Computed values

| Formula | Space group | Method | Remark | Result |
|---|---|---|---|---|
| trilithium phosphate (Li3PO4) | I-42m | r2SCAN | - | unit cell volume 153.0 Å³; number of atoms in the cell 16; volume per atom 9.560 Å³ |
| As2F2O6Ti | P-3m1 | HSE06+D3 | - | unit cell volume (11 atoms) 156.6 Å³ |
| Mg2MnNb2O8 | C2/c | r2SCAN+U | - | unit cell volume (52 atoms) 592.3 Å³; volume per atom 11.39 Å³ |
| Al3As4Ga2N | R3m | PET-OMat-S (machine-learned potential) | - | unit cell volume (hexagonal axes) 624.5 Å³; number of formula units Z 3 |
| Bi2MnSnS6 | Pc | r2SCAN+rVV10 | - | unit cell volume 446.0 Å³; number of formula units Z 2 |
| Ti2MoN3 | I4/mmm | LAK | - | unit cell volume 120.1 Å³; number of formula units Z 2 |
| C14H10N4 | P-1 | SevenNet-l3i5+D3(BJ) (machine-learned potential) | - | unit cell volume 255.5 Å³; number of atoms in the cell 28 |
| O4PtSr3 | I4/mmm | r2SCAN | - | unit cell volume (16 atoms) 252.9 Å³ |
| HfAuIn | I4/mmm | r2SCAN | - | unit cell volume (Z = 4) 261.0 Å³ |
| FeIrMnSn | Pmmm | r2SCAN | - | unit cell volume (Z = 1) 60.41 Å³; volume per atom 15.10 Å³ |
| NaLiPbBr4 | Imma | r2SCAN+rVV10 | - | unit cell volume 839.2 Å³; number of formula units Z 4; volume per atom 29.97 Å³ |
| Zr2RuVN4 | P3m1 | r2SCAN | - | unit cell volume 86.17 Å³; number of atoms in the cell 8 |
| Hf2Si3As | Amm2 | r2SCAN | - | unit cell volume 202.8 Å³; number of atoms in the cell 12 |
| Fe2VO4 | Cm | r2SCAN+U | - | unit cell volume (28 atoms) 302.1 Å³ |
| Cl2I4PtRb2 | C2/m | r2SCAN+rVV10 | - | unit cell volume 627.3 Å³; number of atoms in the cell 18; volume per atom 34.85 Å³ |
| W3MoS4Se4 | Pmm2 | PBE+D3(BJ) | - | unit cell volume 222.8 Å³; number of atoms in the cell 12 |
| Mg6AuZn2 | P-3m1 | r2SCAN | - | unit cell volume (Z = 1) 170.5 Å³; volume per atom 18.94 Å³ |
| SrNiMnZn | R3m | PBEsol | - | unit cell volume (hexagonal axes, 12 atoms) 243.8 Å³; volume per atom 20.32 Å³ |
| BaBeO5Y2 | I4/mcm | r2SCAN | - | unit cell volume (Z = 4) 445.7 Å³; volume per atom 12.38 Å³ |
| N2OZr8 | C2/m | r2SCAN | - | unit cell volume 385.9 Å³; number of formula units Z 2; volume per atom 17.54 Å³ |
| copper metavanadate (CuV2O6) | P-1 | r2SCAN+U | - | unit cell volume 110.5 Å³; number of formula units Z 1 |
| CsPbF3 | Amm2 | PBE | - | unit cell volume 463.7 Å³; number of atoms in the cell 20 |
| Al4AsSb3 | P-4m2 | TM | - | unit cell volume 218.3 Å³; number of atoms in the cell 8 |
| AgAl2CuNi2 | Amm2 | EAM (force field) | doubtful: it relaxed to a cell whose proportions differ from the given one's by over 8% | unit cell volume (Z = 2) 172.2 Å³ |